{"compound": "trigonal KNaThF₆", "space_group": "#147", "method": "r²SCAN", "ε_inf": 2.21, "ε_ion": 5.32, "real part of the refractive index": 1.49, "birefringence Δn": 0.004, "electronic zero-frequency reflectivity R(0)": 0.038, "electronic contribution to the polarizability [Å³ per formula unit]": 9.25}
{"compound": "monoclinic FeCrO₄F", "space_group": "#15", "method": "r²SCAN+U and HSE06", "ε_inf": 4.14, "ε_ion": 8.25, "real part of the refractive index": 2.04, "birefringence Δn": 0.252, "electronic zero-frequency reflectivity R(0)": 0.116, "electronic contribution to the polarizability [Å³ per formula unit]": 11.3}
{"compound": "monoclinic Li₃TaO₄", "space_group": "#12", "method": "HSE", "ε_inf": 3.57, "real part of the refractive index": 1.89, "birefringence Δn": 0.258, "electronic zero-frequency reflectivity R(0)": 0.095, "electronic contribution to the polarizability [Å³ per formula unit]": 8.22}
{"compound": "orthorhombic K₂TiF₅", "space_group": "#62", "method": "HSE", "ε_inf": 2.09, "real part of the refractive index": 1.45, "birefringence Δn": 0.011, "electronic zero-frequency reflectivity R(0)": 0.033, "electronic contribution to the polarizability [Å³ per formula unit]": 7.72}
{"compound": "orthorhombic Y₂TiO₅", "space_group": "#62", "method": "r²SCAN", "ε_inf": 5.25, "lowest zone-center optical phonon frequency [cm^-1]": 88, "wavenumber of the highest vibrational mode at the Brillouin zone center with TO–LO splitting [cm^-1]": 699}
{"compound": "trigonal CaSnTeO₆", "space_group": "#149", "method": "HSE", "ε_inf": 3.23, "real part of the refractive index": 1.80, "birefringence Δn": 0.171, "electronic zero-frequency reflectivity R(0)": 0.081, "electronic contribution to the polarizability [Å³ per formula unit]": 12.3}
{"compound": "Ba2La3Si3O12F", "space_group": "P63/m", "method": "r²SCAN", "ε_inf": 3.28, "ε_ion": 9.56, "real part of the refractive index": 1.81, "birefringence Δn": 0.004, "electronic zero-frequency reflectivity R(0)": 0.083, "electronic contribution to the polarizability [Å³ per formula unit]": 32.6}
{"compound": "monoclinic Cu₂HgSiTeS₃", "space_group": "#8", "method": "r²SCAN", "ε_inf": 9.55, "ε_ion": 6.06, "real part of the refractive index": 3.09, "birefringence Δn": 0.290, "electronic zero-frequency reflectivity R(0)": 0.261, "electronic contribution to the polarizability [Å³ per formula unit]": 30.1}
{"compound": "tetragonal AgAlSiTe₄", "space_group": "#82", "method": "r²SCAN and r²SCAN+rVV10", "ε_inf": 8.69, "ε_ion": 1.76, "real part of the refractive index": 2.95, "birefringence Δn": 0.003, "electronic zero-frequency reflectivity R(0)": 0.243, "electronic contribution to the polarizability [Å³ per formula unit]": 36.5}
{"compound": "rhombohedral CaGa₂Sb₂O₇", "space_group": "#155", "method": "HSE", "ε_inf": 3.42, "real part of the refractive index": 1.85, "birefringence Δn": 0.154, "electronic zero-frequency reflectivity R(0)": 0.089, "electronic contribution to the polarizability [Å³ per formula unit]": 20.3}
{"compound": "Sr2MgBi2", "space_group": "Cmc21", "method": "r²SCAN and r²SCAN+rVV10", "ε_inf": 9.94, "ε_ion": 5.95, "real part of the refractive index": 3.15, "birefringence Δn": 0.043, "electronic zero-frequency reflectivity R(0)": 0.269, "electronic contribution to the polarizability [Å³ per formula unit]": 31.5}
{"compound": "monoclinic Ba₂Cu₂ThSe₅", "space_group": "#12", "method": "HSE", "ε_inf": 6.60, "real part of the refractive index": 2.57, "birefringence Δn": 0.169, "electronic zero-frequency reflectivity R(0)": 0.193, "electronic contribution to the polarizability [Å³ per formula unit]": 40.9}